First-principles data

- Fe2NBr in Pna2_1: r²SCAN+rVV10 unit cell volume 264.6 Å³, number of atoms in the cell 16
- TlAgSe2 in P-31m: r²SCAN0 (remark: it relaxed far from the starting structure) unit cell volume (24 atoms) 796.3 Å³
- Y2BiP3 in P-6m2: PET-MAD-S 1.6 (machine-learned potential) unit cell volume 145.3 Å³, number of atoms in the cell 6, volume per atom 24.22 Å³
- Ta2W2Mo in I4mm: MACE-MPA-0 (machine-learned potential) unit cell volume (Z = 2) 167.4 Å³, volume per atom 16.74 Å³
- Mg2Ni in I4/mcm: SevenNet-l3i5 (machine-learned potential) unit cell volume 206.3 Å³, number of atoms in the cell 12, volume per atom 17.19 Å³
- Mg2Cd2HgSeTe4 in Cm: vdW-DF-cx unit cell volume 655.8 Å³, number of atoms in the cell 20
- vacancy-ordered double perovskite cesium tellurium iodide: r2SCAN meta-GGA unit cell volume 1687 Å³, number of atoms in the cell 36
- As15NF80 in P-6m2: rev-vdW-DF2 unit cell volume 1441 Å³, number of atoms in the cell 96